compound	space group	theory	hull distance [meV/atom]	E_coh [eV atom⁻¹]	DOS(EF) [per eV per atom]	bare Sommerfeld coefficient [mJ/(mol K²)]	D_calc [g/cc]	E_form (SOC) [eV atom⁻¹]
SnY₆P₂Te₃	C2/m	r²SCAN+rVV10	31	5.31	0.36	10.2	5.62	-1.624
Hg₄SrF₁₂	Im3̄	r2SCAN	55	2.70	0.32	12.8	5.83	-1.861